G₀W₀@PBEsol run on Fe2CoNi [P2/m, No. 10] finished: electron lifetime at 2 eV (G0W0 on PBEsol) = 2.5 fs, electron inelastic mean free path at 2 eV (G0W0 on top of PBEsol) = 1.5 nm, electron inelastic mean free path at 5 eV (G0W0 on top of PBEsol) = 1.2 nm, hole lifetime at 2 eV (G0W0 on PBEsol) = 3.8 fs, hot-hole inelastic scattering length at 2 eV by G0W0 starting from PBEsol = 0.5 nm, IMFP of majority-spin electrons relative to minority-spin electrons at 2 eV (single-shot GW, PBEsol orbitals) = 17.1